LaAuTe$_{2}$ in Pbcm, No. 57 by r2SCAN+rVV10 => E_above_hull 25 meV per atom, cohesion energy 4.47 eV per atom, calculated density 8.41 g cm⁻³, formation energy with SOC -1.194 eV per atom
InGaZnO$_{4}$ in P2/m, No. 10, $\mathrm{v_{O}}$-$\mathrm{Si_{Ga}}$ pair, ordered alloy by HSE06 => E$_{b}$ for ($\mathrm{Si_{Ga}}$–$\mathrm{v_{O}}$) (q = +3) from $\mathrm{Si_{Ga}}$ (q = +1) + $\mathrm{v_{O}}$ (q = +2) (positive = bound) -0.23 eV, E$_{b}$ for ($\mathrm{Si_{Ga}}$–$\mathrm{v_{O}}$) (q = +1) from $\mathrm{Si_{Ga}}$ (q = +1) + $\mathrm{v_{O}}$ (q = 0) (positive = bound) 0.32 eV